| Formula | Symmetry | Method | Result |
|---|---|---|---|
| potassium tetrathiophosphate | I-42m, no. 121 | DFT-PBE | volume of the unit cell (16 atoms) 549.8 Å³ |
| Heusler LiAg2Sn | Fm-3m | DFT-PBEsol | volume of the unit cell 278.3 Å³; number of atoms in the cell 16 |
| La7 O48 Rh1 Sb8 Ti8 | P312, no. 149 | r2SCANh | volume of the unit cell (Z = 1) 937.4 Å³; volume per atom 13.02 Å³ |
| P2 Sn2 Sr1 | R-3m, no. 166 | r2SCAN+rVV10 | volume of the unit cell (hexagonal axes, Z = 3) 386.1 Å³ |
| BeZnSn2As4 | I-42m | r2SCAN+rVV10 | volume of the unit cell (Z = 2) 375.2 Å³; volume per atom 23.45 Å³ |
| Tb3NS3 | Pnma | DFT (r2SCAN) | volume of the unit cell 593.9 Å³; number of formula units Z 4; volume per atom 21.21 Å³ |
| B1 Ru6 Ti2 | Fm-3m, no. 225 | SOGGA | volume of the unit cell (36 atoms) 472.1 Å³ |
| Ca2Pb3O8 | C2/m | MACE-MPA-0+D3(BJ) (machine-learned potential) | volume of the unit cell 401.8 Å³; number of formula units Z 2 |